Ni5Al3 with 5/15 substitution of Ni atoms by Cu and 4/9 substitution of Al atoms by Sb / r2SCAN (remark: it fails the test of stability) / relative volume of formation -15.1 % / formation enthalpy ΔHf -0.208 eV/atom / reaction energy for formation from competing phases 0.17 eV/atom
AuIn2 with 1/7 of the Au sublattice occupied by Ag / r2SCAN / relative volume of formation 1.50 % / formation enthalpy ΔHf -0.2738 eV/atom / reaction energy for formation from competing phases -0.0001 eV/atom
AuPb2 crystal / r2SCAN / relative volume of formation -1.48 % / formation enthalpy ΔHf -23.61 kJ/mol / reaction energy for formation from competing phases -5.4 kJ/mol / elastic modulus 33.1 GPa / volume modulus of elasticity 63 GPa / shear modulus G 12 GPa
Ni3Al with 5/15 substitution of Ni atoms by Cu and 2/5 substitution of Al atoms by Sn / r2SCAN / relative volume of formation -10.2 % / formation enthalpy ΔHf -0.266 eV/atom / reaction energy for formation from competing phases 0.039 eV/atom
Pt3In2 with 1/8 of the In sublattice occupied by Ga / r2SCAN / relative volume of formation -3.82 % / formation enthalpy ΔHf -0.589 eV/atom / reaction energy for formation from competing phases -0.0020 eV/atom
PtSb crystal / r2SCAN / relative volume of formation -10.9 % / formation enthalpy ΔHf -82.8 kJ/mol / reaction energy for formation from competing phases 1.34 kJ/mol / elastic modulus 93.8 GPa / volume modulus of elasticity 137 GPa / shear modulus G 34 GPa
Cu4Al with Ag on 6 of 16 Cu sites and Sn on 1 of 4 Al sites / r2SCAN / relative volume of formation -2.57 % / formation enthalpy ΔHf -0.0504 eV/atom / reaction energy for formation from competing phases 0.076 eV/atom
CuSn crystal / r2SCAN / relative volume of formation -4.72 % / formation enthalpy ΔHf -10.00 kJ/mol / reaction energy for formation from competing phases -3.20 kJ/mol
Pd2Sn crystal / r2SCAN / relative volume of formation -12.2 % / formation enthalpy ΔHf -167.4 kJ/mol / reaction energy for formation from competing phases -7.5 kJ/mol
AgAl with 2/10 of the Al sublattice occupied by Sb / r2SCAN (remark: it fails the test of stability) / relative volume of formation -2.28 % / formation enthalpy ΔHf 0.0594 eV/atom / reaction energy for formation from competing phases 0.12 eV/atom
AuSn2 with 3/8 substitution of Au atoms by Cu and 8/16 substitution of Sn atoms by Al / r2SCAN (remark: it fails the test of stability) / relative volume of formation 5.32 % / formation enthalpy ΔHf -0.0911 eV/atom / reaction energy for formation from competing phases 0.1875 eV/atom
CuSn with 2/10 of the Sn sublattice occupied by Bi / r2SCAN / relative volume of formation -6.04 % / formation enthalpy ΔHf -0.00375 eV/atom / reaction energy for formation from competing phases 0.037 eV/atom
Ni5Al3 crystal / r2SCAN / relative volume of formation -9.59 % / formation enthalpy ΔHf -432.0 kJ/mol / reaction energy for formation from competing phases -6.80 kJ/mol
Ni3Al with Pt on 6 of 15 Ni sites and Sb on 2 of 5 Al sites / r2SCAN / relative volume of formation -11.0 % / formation enthalpy ΔHf -0.437 eV/atom / reaction energy for formation from competing phases 0.026 eV/atom
Cu5Sn4 with Ni on 3 of 15 Cu sites / r2SCAN / relative volume of formation -7.75 % / formation enthalpy ΔHf -0.0973 eV/atom / reaction energy for formation from competing phases -0.0022 eV/atom
Ni3Ga crystal / r2SCAN / relative volume of formation -12.64 % / formation enthalpy ΔHf -107.36 kJ/mol / reaction energy for formation from competing phases -15.00 kJ/mol / elastic modulus 237.500 GPa / volume modulus of elasticity 203.1 GPa / shear modulus G 91.0 GPa
AgIn with 2/10 of the In sublattice occupied by Zn / r2SCAN (remark: it fails the test of stability) / relative volume of formation -2.25 % / formation enthalpy ΔHf 0.000393 eV/atom / reaction energy for formation from competing phases 0.049 eV/atom
AuSn4 with 6/16 of the Sn sublattice occupied by Zn / r2SCAN (remark: it fails the test of stability) / relative volume of formation 7.42 % / formation enthalpy ΔHf -0.0604 eV/atom / reaction energy for formation from competing phases 0.063 eV/atom
Cu10Sn3 with 10/20 substitution of Cu atoms by Au and 2/6 substitution of Sn atoms by Ga / r2SCAN (remark: it fails the test of stability) / relative volume of formation -5.04 % / formation enthalpy ΔHf -0.0457 eV/atom / reaction energy for formation from competing phases 0.070 eV/atom
Ni3In with 1/6 of the In sublattice occupied by Sb / r2SCAN / relative volume of formation -14.0 % / formation enthalpy ΔHf -0.0692 eV/atom / reaction energy for formation from competing phases 0.045 eV/atom
CuSn with Co on 2 of 10 Cu sites and Zn on 2 of 10 Sn sites / r2SCAN (remark: it fails the test of stability) / relative volume of formation -3.52 % / formation enthalpy ΔHf 0.0191 eV/atom / reaction energy for formation from competing phases 0.076 eV/atom
CuGa2 with 1/7 substitution of Cu atoms by Au and 1/14 substitution of Ga atoms by Sb / r2SCAN (remark: it fails the test of stability) / relative volume of formation -7.22 % / formation enthalpy ΔHf -0.0409 eV/atom / reaction energy for formation from competing phases 0.0769 eV/atom
CoSb2 with 2/8 substitution of Co atoms by Zn and 2/16 substitution of Sb atoms by Sn / r2SCAN (remark: it fails the test of stability) / relative volume of formation -12.19 % / formation enthalpy ΔHf -0.0304 eV/atom / reaction energy for formation from competing phases 0.0939 eV/atom
Ni2In with 2/16 of the Ni sublattice occupied by Pt / r2SCAN / relative volume of formation -13.75 % / formation enthalpy ΔHf -0.1024 eV/atom / reaction energy for formation from competing phases 0.1237 eV/atom
PtSn4 with 2/16 of the Sn sublattice occupied by Pb / r2SCAN / relative volume of formation -3.94 % / formation enthalpy ΔHf -0.2957 eV/atom / reaction energy for formation from competing phases 0.0235 eV/atom
Au3In with 9/18 substitution of Au atoms by Ni and 2/6 substitution of In atoms by Sb / r2SCAN (remark: it fails the test of stability) / relative volume of formation -10.96 % / formation enthalpy ΔHf -0.0575 eV/atom / reaction energy for formation from competing phases 0.0789 eV/atom
Cu3Sn with Ni on 6 of 30 Cu sites and Zn on 2 of 10 Sn sites / r2SCAN / relative volume of formation -9.77 % / formation enthalpy ΔHf -0.0454 eV/atom / reaction energy for formation from competing phases 0.053 eV/atom
Pt2Sn3 with 1/8 of the Pt sublattice occupied by Zn / r2SCAN / relative volume of formation -3.54 % / formation enthalpy ΔHf -0.5111 eV/atom / reaction energy for formation from competing phases 0.0263 eV/atom
Cu3Sn with 12/30 of the Cu sublattice occupied by Ni / r2SCAN / relative volume of formation -12.39 % / formation enthalpy ΔHf -0.0744 eV/atom / reaction energy for formation from competing phases 0.0739 eV/atom
Cu10Sb3 with 4/20 of the Cu sublattice occupied by Ni / r2SCAN / relative volume of formation -13.2 % / formation enthalpy ΔHf 0.0331 eV/atom / reaction energy for formation from competing phases 0.11 eV/atom
Au3In2 with 5/12 substitution of Au atoms by Pt and 2/8 substitution of In atoms by Al / r2SCAN (remark: it fails the test of stability) / relative volume of formation 0.49 % / formation enthalpy ΔHf -0.4190 eV/atom / reaction energy for formation from competing phases 0.0766 eV/atom
Au10In3 with 1/20 of the Au sublattice occupied by Ni / r2SCAN / relative volume of formation -6.70 % / formation enthalpy ΔHf -0.120 eV/atom / reaction energy for formation from competing phases 0.011 eV/atom